Simulation summary

| Compound | Space group | Functional | Compression modulus [GPa] |
|---|---|---|---|
| GaCuPtNi | Pmmm | r2SCAN | 200 |